Simulation summary

At the DFT (r2SCAN) level, AgZn₂ (space group C2/m, #12) shows an abs. cross section per particle volume (small sphere in water, 400–700 nm) of 12 μm²/μm³ and an abs. cross section per particle volume (small sphere in water, 700–1350 nm) of 2.6 μm²/μm³.

According to DFT (r2SCAN), Sr₂NiPdGa₄ (space group Amm2, #38) has an abs. cross section per particle volume (small sphere in water, 400–700 nm) of 24 μm²/μm³ and an abs. cross section per particle volume (small sphere in water, 700–1350 nm) of 5.6 μm²/μm³.

At the DFT (r2SCAN) level, Ti₂Co₂Ga (space group Immm, #71) shows an abs. cross section per particle volume (small sphere in water, 400–700 nm) of 10 μm²/μm³ and an abs. cross section per particle volume (small sphere in water, 700–1350 nm) of 4.2 μm²/μm³.

According to DFT (r2SCAN), Sr₃Zn₂Ga₃ (space group Cmcm, #63) has an abs. cross section per particle volume (small sphere in water, 400–700 nm) of 20 μm²/μm³ and an abs. cross section per particle volume (small sphere in water, 700–1350 nm) of 6.4 μm²/μm³.

According to DFT (r2SCAN), La₂NiRh₃ (space group R3̄m, #166) has an abs. cross section per particle volume (small sphere in water, 400–700 nm) of 12 μm²/μm³ and an abs. cross section per particle volume (small sphere in water, 700–1350 nm) of 3.5 μm²/μm³.

At the DFT (r2SCAN) level, YZr2Al (space group Cmcm) shows an abs. cross section per particle volume (small sphere in water, 400–700 nm) of 19 μm²/μm³ and an abs. cross section per particle volume (small sphere in water, 700–1350 nm) of 5.6 μm²/μm³.

At the DFT (r2SCAN) level, LaMgAuIn (space group F4̄3m, #216) shows an abs. cross section per particle volume (small sphere in water, 400–700 nm) of 21 μm²/μm³ and an abs. cross section per particle volume (small sphere in water, 700–1350 nm) of 3.8 μm²/μm³.

According to DFT (r2SCAN), CsMn(CN)3 (space group Fm-3m) has an abs. cross section per particle volume (small sphere in water, 400–700 nm) of 0.74 μm²/μm³ and an abs. cross section per particle volume (small sphere in water, 700–1350 nm) of 11 μm²/μm³.